First-principles data

1. tantalum zinc carbide (Ta3Zn3C) [Fd-3m]: r²SCAN theoretical Eg 0.00 eV
2. In2AlPBi2 [I-4m2]: PBEsol+D3 theoretical Eg 0.00 eV
3. PbPdIO6 [C2]: HSE theoretical Eg 2.01 eV
4. Mg2BeHgZn2S6 [C2]: DD-RSH-CAM theoretical Eg 3.77 eV
5. PtNiCu3 intermetallic [Imm2], (010) surface, 5.3 Å thick: HSE theoretical Eg 0.00 eV
6. Li2InAlS2TeSe [P1]: HSE theoretical Eg 3.02 eV
7. strontium gold zinc silicide (SrAuZn2Si) [Imm2]: r²SCAN theoretical Eg 0.00 eV
8. α-BeSO4: HSE06+D3 theoretical Eg 9.29 eV
9. Ca3LaGdTh3Br24 [Pm]: HSE theoretical Eg 3.13 eV
10. RhSbAs [P21/c]: HSE theoretical Eg 0.59 eV [observed: band gap = 0.4 eV (ceramic, 300 to 500 K, thermal gap, approximate, resistivity vs temperature)]
11. BaFe2O(BO3)2 [R32]: HSE theoretical Eg 4.60 eV
12. RbScSiO4 [P21/m]: HSE theoretical Eg 6.16 eV
13. La2SeO5 [Aem2], at a pressure of 2 GPa: HSE theoretical Eg 4.77 eV
14. C14H20Br3IN2 [C2/c]: HSE theoretical Eg 3.53 eV
15. barium calcium oxide (Ba2CaO3) [Immm], constrained to the Ba2SrO3 lattice: r²SCAN+D4 theoretical Eg 2.59 eV
16. cesium thallium protactinium bromide (CsTlPaBr6) [P-31c]: r²SCAN+rVV10 theoretical Eg 1.20 eV
17. Pt5Se9Te [Cm]: BEEF-vdW theoretical Eg 0.00 eV
18. Zr3NiSi3 [C2/m]: r²SCAN theoretical Eg 0.00 eV
19. copper manganese chromium oxide (CuMn2CrO6) [P1]: HSE theoretical Eg 1.21 eV
20. sodium lithium aluminum oxide (Na10LiAl11O22) [Cm]: HSE theoretical Eg 4.71 eV
21. lithium thallium aluminum oxide (Li2TlAlO4) [I-42m]: r²SCAN theoretical Eg 1.97 eV
22. TiSnMoO7 [P21/c]: HSE theoretical Eg 2.87 eV
23. manganese iron iodide (Mn2FeI6) [C2/m]: HSE theoretical Eg 3.01 eV
24. CdMg4S4Se [I-4m2]: HSE theoretical Eg 3.60 eV